Simulation summary

At the r²SCAN level, orthorhombic Ca<sub>6</sub>Ag<sub>2</sub>Zn (Fmmm, no. 69) shows an absorption of a small sphere in water (400 to 700 nm) of 62 μm²/μm³ and an absorption of a small sphere in water (700 to 1350 nm) of 5.0 μm²/μm³.
At the r²SCAN level, YZn2 (Imma) shows an absorption of a small sphere in water (400 to 700 nm) of 25 μm²/μm³ and an absorption of a small sphere in water (700 to 1350 nm) of 6.1 μm²/μm³.
At the r²SCAN level, V2AlN (P63/mmc) shows an absorption of a small sphere in water (400 to 700 nm) of 12 μm²/μm³ and an absorption of a small sphere in water (700 to 1350 nm) of 5.2 μm²/μm³.
According to r²SCAN, orthorhombic ScMo<sub>3</sub> (Immm, no. 71) has an absorption of a small sphere in water (400 to 700 nm) of 11 μm²/μm³ and an absorption of a small sphere in water (700 to 1350 nm) of 3.4 μm²/μm³.
At the r²SCAN level, tetragonal Pt<sub>5</sub>AlSn (P4/mmm, no. 123) shows an absorption of a small sphere in water (400 to 700 nm) of 11 μm²/μm³ and an absorption of a small sphere in water (700 to 1350 nm) of 2.9 μm²/μm³.